r2SCAN with HSE06 band edges predicts that a barium interstitial in tetragonal perovskite BaTiO₃ (remark: By its imaginary polar vibration the perfect crystal would distort at 0 K, and these numbers are for the undistorted form) has a transition level below conduction band (+2/+1) of 0.00 eV and a transition level below conduction band (+1/0) of 0.00 eV.